Computed values

TiCu2Al in P4mm; PBE; density of states within about 0.2 eV of the Fermi level 0.611 states/eV per atom; mean Fermi velocity 3.642 10⁵ m/s
LaSiBr in P-3m1; LDA; formation energy -1.36 eV/atom